Calculated properties

[LDA] In3AlN4 (space group P3m1): unit cell volume (8 atoms) = 112.4 Å³
[PET-OMat-S (machine-learned potential)] tetragonal Pt2TaMg (space group P4/mmm): unit cell volume = 64.68 Å³, number of formula units Z = 1
[PET-OMat-S (machine-learned potential)] orthorhombic TiTaCN (space group Pmm2): unit cell volume = 43.18 Å³, number of atoms in the cell = 4
[PET-OMat-S (machine-learned potential)] tetragonal Al3Ni2V (space group P4/mmm): unit cell volume (Z = 1) = 76.71 Å³
[r²SCAN+D3(BJ)] ZnGa2Se4 (space group P-42m): unit cell volume = 164.9 Å³, number of atoms in the cell = 7, volume per atom = 23.56 Å³
[HSE06+D3(BJ)] rhombohedral Zr3SeS5 (space group R3): unit cell volume (hexagonal axes) = 589.3 Å³, number of atoms in the cell = 27, volume per atom = 21.82 Å³
[r²SCAN+U] Al3CrO6 (space group C2/m): unit cell volume = 190.4 Å³, number of atoms in the cell = 20, volume per atom = 9.520 Å³
[r²SCAN+D3(BJ)] Hf3SSe5 (space group P31m): unit cell volume = 223.2 Å³, number of atoms in the cell = 9, volume per atom = 24.80 Å³
[MACE-MPA-0 (machine-learned potential)] cubic Cu4AuHf (space group F-43m): unit cell volume (24 atoms) = 334.7 Å³
[SevenNet-l3i5 (machine-learned potential)] trigonal SnTlCsF6 (space group P312): unit cell volume (9 atoms) = 221.3 Å³
[HSE] Cd2InSbO6 (space group R3): unit cell volume (hexagonal axes, Z = 3) = 377.0 Å³
[r²SCAN+rVV10] orthorhombic ThAcS3 (space group Pnma): unit cell volume (Z = 4) = 500.8 Å³
[HSE03] LaGa (space group P21/m): unit cell volume = 113.4 Å³, number of atoms in the cell = 4
[GGA-PBEsol] orthorhombic NbScO4 (space group Pmn21): unit cell volume = 135.4 Å³, number of formula units Z = 2
[rigid-ion Morse (force field)] orthorhombic Ge3SiO8 (space group Cmmm): unit cell volume = 219.4 Å³, number of formula units Z = 2, volume per atom = 9.140 Å³
[r²SCAN] monoclinic Ag2LaO4 (space group C2/c): unit cell volume (28 atoms) = 386.1 Å³
[GGA-PBEsol] ReNiSn (space group P-43m): unit cell volume (12 atoms) = 197.1 Å³
[r²SCAN] tetragonal In2Y9La (space group P4/mmm): unit cell volume = 370.7 Å³, number of atoms in the cell = 12, volume per atom = 30.89 Å³
[r²SCAN] orthorhombic SnSrO3 (space group Imma): unit cell volume (20 atoms) = 265.3 Å³
[HSE] orthorhombic Pt4CoFeTa2 (space group Cmmm): unit cell volume (Z = 2) = 237.2 Å³
[r²SCAN] monoclinic Ga2Zn4Ba3 (space group C2/m): unit cell volume = 515.5 Å³, number of formula units Z = 2, volume per atom = 28.64 Å³
[r²SCAN] Ti2CrN3 (space group P-3m1): unit cell volume (6 atoms) = 56.10 Å³, volume per atom = 9.351 Å³
[r²SCAN] Zr (space group Ibam): unit cell volume (12 atoms) = 281.6 Å³, volume per atom = 23.47 Å³
[r²SCAN] monoclinic VCaN2 (space group P21/m): unit cell volume (Z = 2) = 99.92 Å³